DFT results

MACE-MPA-0 (machine-learned potential) predicts that MnPtSb (F-43m) has a unit cell volume (12 atoms) of 244.3 Å³.

PET-OMat-S (machine-learned potential) predicts that tetragonal Bi4Sn2CdBe (I-4) has a unit cell volume of 570.9 Å³ and a number of formula units Z of 2.

r²SCAN gives tetragonal Pd6CoFe (P4/mmm) a unit-cell volume (Z = 1) of 114.6 Å³.

PET-OMat-S (machine-learned potential) gives CoAl4 (R-3m) a volume of the unit cell (hexagonal axes, 15 atoms) of 221.2 Å³ and a volume per atom of 14.75 Å³.

PBE0 gives orthorhombic ReErO5 (C222_1) a conventional cell volume (Z = 4) of 435.7 Å³.

PBEsol gives orthorhombic Sc2PS (Pmmn) a unit cell volume of 140.9 Å³, a number of atoms in the cell of 8 and a volume per atom of 17.62 Å³.

MACE-MPA-0 (machine-learned potential) predicts that zinc-blende CdSe (F-43m) has a unit-cell volume of 242.4 Å³ and a number of atoms in the cell of 8.

r²SCAN gives orthorhombic YSF (Pnma) a unit cell volume of 201.7 Å³ and a number of atoms in the cell of 12.

MACE-MPA-0 (machine-learned potential) predicts that V3Rh2 (C2/c) has a conventional cell volume (Z = 4) of 275.2 Å³.

LDA gives orthorhombic ZnMnTe2 (Pnnm) a volume of the unit cell (8 atoms) of 161.6 Å³ and a volume per atom of 20.20 Å³.

r2SCAN+SOC predicts that tetragonal Ba2O (P4/nmm) has a unit-cell volume of 249.8 Å³, a number of atoms in the cell of 6 and a volume per atom of 41.63 Å³.

GFN1-xTB (tight binding) predicts that trigonal SnGe7Si4 (P3m1) has a conventional cell volume (12 atoms) of 289.5 Å³.

r²SCAN gives monoclinic FeTh2YSb6 (C2) a conventional cell volume of 1102 Å³ and a number of atoms in the cell of 40.

r²SCAN predicts that MAB phase AlMn2B2 (Cmmm) has a unit cell volume of 95.90 Å³ and a number of atoms in the cell of 10.

r²SCAN gives tetragonal TiGdNaO4 (P4/nmm) a volume of the unit cell (14 atoms) of 175.6 Å³.

r²SCAN gives tetragonal ZnNi2Y3 (P4/mmm) a unit cell volume (Z = 1) of 121.4 Å³ and a volume per atom of 20.23 Å³.